| compound | space group | measured | theory | remark | bulk over shear modulus | longitudinal sound speed [km/s] | transverse sound speed [km/s] | mean sound speed [km/s] | Debye temperature [K] | minimum lattice thermal conductivity [W/(m K)] |
|---|---|---|---|---|---|---|---|---|---|---|
| Sn2Zn2Mg2Ba | R-3m, no. 166 | - | r²SCAN | metallic, and in good metals electrons carry most of the heat | 1.82 | 3.73 | 2.10 | 2.34 | 238 | 0.52 |
| Pd3CuZn4 | P4/mmm | - | r²SCAN | metallic, and in good metals electrons carry most of the heat | 3.50 | 4.63 | 2.11 | 2.38 | 297 | 0.87 |
| Mg2Y2Ca | Cmcm, no. 63 | - | r²SCAN | metallic, and in good metals electrons carry most of the heat | 1.95 | 4.51 | 2.49 | 2.78 | 266 | 0.55 |
| Na2CoSe2 | Ibam | - | r²SCAN | - | 2.38 | 3.58 | 1.86 | 2.08 | 218 | 0.50 |
| AuPtPd4 | P4/mmm, no. 123 | - | r²SCAN | metallic, and in good metals electrons carry most of the heat | 3.53 | 4.23 | 1.92 | 2.16 | 259 | 0.72 |
| V4Fe2O13 | P2_1/c, no. 14 | - | r²SCAN+U | - | 1.51 | 5.13 | 3.04 | 3.37 | 409 | 1.0 |
| Mn5VSi2 | R-3m, no. 166 | - | r²SCAN | metallic, and in good metals electrons carry most of the heat | 1.77 | 7.50 | 4.26 | 4.73 | 630 | 1.8 |
| RbCsGeS3 | C2/m, no. 12 | - | r²SCAN+rVV10 | - | 2.11 | 3.05 | 1.64 | 1.83 | 173 | 0.35 |
| Pb2Zn3P2O14Te2 | P2_1/c, no. 14 | - | r²SCAN | - | 2.25 | 4.25 | 2.25 | 2.51 | 312 | 0.85 |
| Ba2ZnV2O8 | P21/c | - | r²SCAN | - | 2.34 | 4.67 | 2.44 | 2.73 | 328 | 0.86 |
| Sn2SeS3 | P-1, no. 2 | - | r²SCAN+rVV10 | - | 1.61 | 3.61 | 2.10 | 2.33 | 240 | 0.52 |
| FeCrB3 | Cmcm, no. 63 | - | r²SCAN | metallic, and in good metals electrons carry most of the heat | 1.25 | 9.22 | 5.73 | 6.32 | 947 | 2.9 |
| Sc8Sb3PTe4 | R-3m, no. 166 | - | r²SCAN | metallic, and in good metals electrons carry most of the heat | 1.64 | 4.89 | 2.84 | 3.15 | 322 | 0.69 |
| Y8NiAu2 | C2/m | - | r²SCAN | metallic, and in good metals electrons carry most of the heat | 2.56 | 3.60 | 1.83 | 2.05 | 204 | 0.45 |
| monoclinic MnSb2S4 | - | - | r²SCAN+rVV10 | - | 2.52 | 3.22 | 1.64 | 1.84 | 191 | 0.44 |
| Ta5Hf | Cmmm, no. 65 | - | r²SCAN | metallic, and in good metals electrons carry most of the heat | 3.04 | 4.00 | 1.91 | 2.15 | 241 | 0.62 |
| Nb15Rh | Pm-3m | - | r²SCAN | metallic, and in good metals electrons carry most of the heat | 3.85 | 5.30 | 2.33 | 2.63 | 300 | 0.82 |
| LaMoO4 | C2/c | - | r²SCAN+U | - | 2.40 | 5.83 | 3.02 | 3.38 | 420 | 1.2 |
| IrRuInBa3O9 | P6_3mc, no. 186 | - | r²SCAN | - | 2.91 | 4.96 | 2.41 | 2.70 | 333 | 0.93 |
| cubic perovskite SrNbO3 | Pm-3m | - | r²SCAN | metallic, and in good metals electrons carry most of the heat | 2.11 | 7.33 | 3.95 | 4.41 | 556 | 1.5 |
| AlSrH5 | Pbcm, no. 57 | - | r²SCAN | - | 1.73 | 5.39 | 3.08 | 3.42 | 467 | 1.4 |
| Ni2LiP3O10 | P2_1/m, no. 11 | - | r²SCAN+U | - | 1.93 | 7.41 | 4.10 | 4.57 | 620 | 1.8 |
| antiperovskite InMn3N | - | - | r²SCAN | metallic, and in good metals electrons carry most of the heat | 1.63 | 5.12 | 2.97 | 3.30 | 410 | 1.1 |
| hcp Tb | P6_3/mmc, no. 194 | longitudinal speed of sound = 2920 m/s (hcp), transverse speed of sound = 1.69 km/s, Debye temperature = 177 K (low-temperature limit) | r²SCAN | metallic, and in good metals electrons carry most of the heat | 1.53 | 3.07 | 1.81 | 2.01 | 187 | 0.36 |
| RhHf3N | Cmcm, no. 63 | - | r²SCAN | metallic, and in good metals electrons carry most of the heat | 2.10 | 4.82 | 2.60 | 2.90 | 341 | 0.87 |
| Pd2Ni2Ti2HfAs4 | Pm, no. 6 | - | r²SCAN | metallic, and in good metals electrons carry most of the heat | 2.23 | 5.19 | 2.75 | 3.07 | 363 | 0.94 |
| Zn2EuSb2 | P-3m1, no. 164 | - | r²SCAN+rVV10 | metallic, and in good metals electrons carry most of the heat | 2.55 | 3.42 | 1.73 | 1.94 | 196 | 0.44 |
| WCaF5 | C2/c, no. 15 | - | r²SCAN+U | - | 3.19 | 4.61 | 2.17 | 2.44 | 288 | 0.78 |
| Ti2MnSe2S2 | C2/m, no. 12 | - | r²SCAN | - | 1.55 | 5.09 | 3.00 | 3.32 | 368 | 0.85 |
| Pd2Rh2Ru | P-3m1, no. 164 | - | r²SCAN | metallic, and in good metals electrons carry most of the heat | 2.48 | 5.52 | 2.83 | 3.17 | 390 | 1.1 |
| Co2P2O7 | P21/c | - | r²SCAN+U | - | 2.17 | 6.90 | 3.69 | 4.12 | 555 | 1.6 |
| MgZnF4 | Pnc2 | - | r²SCAN | - | 2.44 | 6.28 | 3.23 | 3.62 | 484 | 1.4 |